First-principles data

Be1 F4 Tl2 [Pnma, no. 62], electrons in the conduction band by r2SCAN + spin-orbit coupling -> Seebeck coefficient at 600 K and a carrier concentration of 1e+18 cm⁻³ -634 μV K⁻¹, Seebeck coefficient at 600 K and a carrier concentration of 1e+19 cm⁻³ -436 μV K⁻¹, Seebeck coefficient at 600 K and a carrier concentration of 1e+20 cm⁻³ -247 μV K⁻¹, Seebeck coefficient at 600 K and a carrier concentration of 1e+21 cm⁻³ -100 μV K⁻¹
O4 W1 Zn1 [C2/c, no. 15], electrons in the conduction band by HSE06 + spin-orbit coupling -> Seebeck coefficient at 600 K and a carrier concentration of 1e+18 cm⁻³ -746 μV K⁻¹, Seebeck coefficient at 600 K and a carrier concentration of 1e+19 cm⁻³ -548 μV K⁻¹, Seebeck coefficient at 600 K and a carrier concentration of 1e+20 cm⁻³ -351 μV K⁻¹, Seebeck coefficient at 600 K and a carrier concentration of 1e+21 cm⁻³ -163 μV K⁻¹
O3 Pb1 Zr1 [Amm2, no. 38], electrons in the conduction band by HSE06 + spin-orbit coupling -> Seebeck coefficient at 600 K and a carrier concentration of 1e+18 cm⁻³ -526 μV K⁻¹, Seebeck coefficient at 600 K and a carrier concentration of 1e+19 cm⁻³ -329 μV K⁻¹, Seebeck coefficient at 600 K and a carrier concentration of 1e+20 cm⁻³ -148 μV K⁻¹, Seebeck coefficient at 600 K and a carrier concentration of 1e+21 cm⁻³ -45 μV K⁻¹
La2 S5 Sn1 Zn1 [Cmc2₁, no. 36], holes by r2SCAN + spin-orbit coupling (remark: The undoped crystal's own electrons and holes change the coefficient by 10 μV/K or more up to 10¹⁹ per cm³ at 900 K, and the second set's often at heavier doping and lower temperature too. Those values hang on the gap, and on giving electrons and holes the same relaxation time. r2SCAN usually makes a gap too narrow. HSE06 gives these bands a gap of 1.09 eV) -> Seebeck coefficient at 600 K and a carrier concentration of 1e+18 cm⁻³ 648 μV K⁻¹, Seebeck coefficient at 600 K and a carrier concentration of 1e+19 cm⁻³ 457 μV K⁻¹, Seebeck coefficient at 600 K and a carrier concentration of 1e+20 cm⁻³ 265 μV K⁻¹, Seebeck coefficient at 600 K and a carrier concentration of 1e+21 cm⁻³ 104 μV K⁻¹
Bi2 S1 Se2 [Immm, no. 71], holes by r2SCAN + spin-orbit coupling (remark: The undoped crystal's own electrons and holes change the coefficient by 10 μV/K or more up to 10¹⁹ per cm³ at 300 K, up to 10²⁰ at 600 K and up to 10²⁰ at 900 K, and the second set's often at heavier doping and lower temperature too. Those values, of which some even have their sign reversed, hang on the gap, and on giving electrons and holes the same relaxation time. r2SCAN usually makes a gap too narrow. HSE06 gives these bands a gap of 0.10 eV) -> Seebeck coefficient at 600 K and a carrier concentration of 1e+18 cm⁻³ -23 μV K⁻¹, Seebeck coefficient at 600 K and a carrier concentration of 1e+19 cm⁻³ 65 μV K⁻¹, Seebeck coefficient at 600 K and a carrier concentration of 1e+20 cm⁻³ 200 μV K⁻¹, Seebeck coefficient at 600 K and a carrier concentration of 1e+21 cm⁻³ 93 μV K⁻¹
Bi2 O13 P4 [C2/c, no. 15], electrons in the conduction band by r2SCAN + spin-orbit coupling -> Seebeck coefficient at 600 K and a carrier concentration of 1e+18 cm⁻³ -719 μV K⁻¹, Seebeck coefficient at 600 K and a carrier concentration of 1e+19 cm⁻³ -521 μV K⁻¹, Seebeck coefficient at 600 K and a carrier concentration of 1e+20 cm⁻³ -322 μV K⁻¹, Seebeck coefficient at 600 K and a carrier concentration of 1e+21 cm⁻³ -125 μV K⁻¹
Ge1 Li1 Nb1 O5 [Pnma, no. 62], holes by HSE06 + spin-orbit coupling -> Seebeck coefficient at 600 K and a carrier concentration of 1e+18 cm⁻³ 754 μV K⁻¹, Seebeck coefficient at 600 K and a carrier concentration of 1e+19 cm⁻³ 556 μV K⁻¹, Seebeck coefficient at 600 K and a carrier concentration of 1e+20 cm⁻³ 358 μV K⁻¹, Seebeck coefficient at 600 K and a carrier concentration of 1e+21 cm⁻³ 163 μV K⁻¹
Ca5Ga6O14 [Cmc21], electrons by HSE06 + spin-orbit coupling -> Seebeck coefficient at 600 K and a carrier concentration of 1e+18 cm⁻³ -464 μV K⁻¹, Seebeck coefficient at 600 K and a carrier concentration of 1e+19 cm⁻³ -269 μV K⁻¹, Seebeck coefficient at 600 K and a carrier concentration of 1e+20 cm⁻³ -104 μV K⁻¹